compound  space group  functional  volume [Å³/atom]
In2B2NSb3  P3m1  HSE06  21.3
alpha-BaZrP2O8  C2/m  r2SCAN  15.0